{"compound": "Ga8As7P", "space_group": "F-43m", "system": "interstitial H", "method": "the study of a defect in DD-RSH-CAM (with r2SCAN's lattice and size correction)", "defect's donor level by DD-RSH-CAM, below the conduction-band bottom [eV]": 0.57, "defect's acceptor level by DD-RSH-CAM, above the valence-band top [eV]": 1.06, "defect's deepest level by DD-RSH-CAM, from the nearer band edge [eV]": 0.57, "formation energy of interstitial H⁺ at the valence-band top, from H2 gas, by DD-RSH-CAM [eV]": 1.17}